First-principles data

| Crystal | Space group | Case | Theory | Volume strain εV [%] |
|---|---|---|---|---|
| cerium platinum silicide (CePtSi) | I41md, #109 | P = 4.5 GPa | r2SCAN | -3.256 |
| CuPS3 | P42/mnm, #136 | P = 6 GPa | r2SCAN | -14.15 |
| intermetallic Ag2NiAu | P4/mmm, #123 | P = 6 GPa | r2SCAN | -3.874 |
| wurtzite BeS | P63mc, #186 | P = 8 GPa | r2SCAN | -6.985 |